Computed values

formula  symmetry  method  magnetic moment per formula unit [μB]
SrNbVO6  Pna21  DFT-r2SCAN  0.00
NaAg5As  P4/nmm  r²SCAN+rVV10  0.00